## PbZnTe2 (R-3m)
DFT (LDA) results
unit cell volume (hexagonal axes, 12 atoms): 322.1 Å³

## GeTe (Cmcm)
rev-vdW-DF2 results
unit cell volume (Z = 4): 247.7 Å³

## SrPt2Al2 (I4/mmm)
DFT (r2SCAN) results
volume of the conventional unit cell (Z = 2): 202.7 Å³
volume per atom: 20.27 Å³

## wurtzite ZnTe (P6$_{3}$mc, no. 186)
PET-OMat-S+D3(BJ) (machine-learned potential) results
cell volume (4 atoms): 112.9 Å³

## monoclinic PdCuAg$_{3}$Au$_{3}$ intermetallic (C2, no. 5)
PET-OMAD-S (machine-learned potential) results
conventional cell volume (Z = 2): 253.2 Å³
volume per atom: 15.83 Å³

## cubic titanium gallium antimonide (Ti$_{6}$GaSb) (Pm-3, no. 200)
LAK results
volume of the conventional unit cell: 141.0 Å³
number of formula units Z: 1

## cubic Fe$_{3}$Pd intermetallic (Pm-3m, no. 221)
PW91 results
remark: not the ground state; doubtful
conventional cell volume: 52.03 Å³
number of atoms in the cell: 4

## orthorhombic Mn$_{2}$SiGe$_{3}$ (Amm2, no. 38)
DFT (r2SCAN) results
remark: not the ground state; doubtful: the cell isn't fully relaxed
volume of the conventional unit cell: 157.2 Å³
number of formula units Z: 2

## LiMgPd2Al2 (P-3m1)
DFT (r2SCAN) results
cell volume V: 87.72 Å³
number of formula units Z: 1

## LiCuAl2 (Fm-3m)
DFT-PBE results
unit-cell volume: 220.8 Å³
number of formula units Z: 4

## trigonal ruthenium nickel silicide (RuNi$_{2}$Si$_{6}$) (P-3m1, no. 164)
DFT-PBEsol results
volume of the conventional unit cell: 122.4 Å³
number of atoms in the cell: 9
volume per atom: 13.60 Å³

## Ag2HgSnSe4 (I-42m)
vdW-DF-C09 results
unit-cell volume: 443.2 Å³
number of atoms in the cell: 16
volume per atom: 27.70 Å³

## melilite-type Er$_{2}$Be$_{2}$GeO$_{7}$
DFT (r2SCAN) results
unit-cell volume (Z = 2): 255.4 Å³
volume per atom: 10.64 Å³

## CrRuP4 (P2/m)
r²SCAN+rVV10 results
volume of the conventional unit cell (Z = 1): 87.96 Å³

## Ca4OF6 (P42/nmc)
DFT-PBEsol results
unit cell volume (Z = 2): 314.1 Å³

## orthorhombic CuBrCl (Imm2, no. 44)
DFT (LDA) results
remark: doubtful
unit cell volume: 137.1 Å³
number of atoms in the cell: 6

## BiNbSe2 (R-3m)
DFT (r2SCAN) results
unit cell volume (hexagonal axes, Z = 3): 295.7 Å³

## tetragonal lead tin sulfide (Pb$_{3}$SnS$_{4}$) (P4/mmm, no. 123)
DFT-PBE results
unit cell volume (Z = 1): 213.0 Å³

## Cs2CeCl6 (I4/m)
DFT-PBE results
cell volume V: 668.7 Å³
number of atoms in the cell: 18
volume per atom: 37.15 Å³

## AcVOSe2 (C2/m)
DFT (r2SCAN) results
unit cell volume: 410.4 Å³
number of atoms in the cell: 20
volume per atom: 20.52 Å³

## LuRuGa3 (Pm-3m)
DFT (r2SCAN) results
unit cell volume (Z = 3): 252.1 Å³
volume per atom: 16.81 Å³

## CsCl-type HfRu
PET-MAD (a learned potential that was trained on r²SCAN), at its own relaxed structure and not DFT's results
unit cell volume (2 atoms): 33.98 Å³

## hexagonal Al$_{3}$BC$_{3}$ (P6$_{3}$/mmc, no. 194)
DFT (r2SCAN) results
conventional cell volume (Z = 2): 159.0 Å³
volume per atom: 11.36 Å³

## TbCr2Si2C (P4/mmm)
DFT (r2SCAN) results
cell volume V (Z = 1): 83.52 Å³
volume per atom: 13.92 Å³

## tetragonal copper magnesium aluminum telluride (CuMg$_{2}$AlTe$_{4}$) (I-42m, no. 121)
PBEsol+U results
volume of the conventional unit cell (Z = 2): 481.3 Å³

## tetragonal WZn$_{2}$Ga intermetallic (P4/mmm, no. 123)
DFT (r2SCAN) results
unit cell volume: 57.14 Å³
number of atoms in the cell: 4

## orthorhombic yttrium indium telluride (Y$_{3}$InTe$_{2}$) (Immm, no. 71)
r²SCAN+rVV10 results
cell volume (12 atoms): 351.5 Å³
volume per atom: 29.29 Å³

## FeSi-type PtGa
DFT-PBE results
cell volume V (8 atoms): 123.2 Å³
volume per atom: 15.41 Å³

## hexagonal NbSiC$_{2}$ (P6$_{3}$mc, no. 186)
SevenNet-l3i5 (machine-learned potential) results
conventional cell volume (8 atoms): 99.33 Å³
volume per atom: 12.42 Å³

## orthorhombic LiCaAsO$_{4}$ (Cmcm, no. 63)
DFT (r2SCAN) results
volume of the unit cell (Z = 4): 352.8 Å³
volume per atom: 12.60 Å³

## monoclinic Cs$_{6}$Au$_{3}$I$_{2}$Br (C2/m, no. 12)
r²SCAN+rVV10 results
volume of the unit cell (24 atoms): 1185 Å³

## orthorhombic YSn$_{3}$ intermetallic (Amm2, no. 38)
DFT (r2SCAN) results
volume of the unit cell: 432.2 Å³
number of atoms in the cell: 16